Computed values

| Compound | Space group | Functional | Remark | Calculated reach of empty surface states into the gap [eV] | Calculated reach of filled surface states into the gap [eV] | Calculated part of the gap that surface states fill [eV] |
|---|---|---|---|---|---|---|
| HgAg2GeSe2S2 | C2 | a search for surface states (r²SCAN) | may differ on a face or cut of like energy; a narrow gap among heavy atoms, without spin-orbit coupling | 0.00 | 0.00 | 0.00 |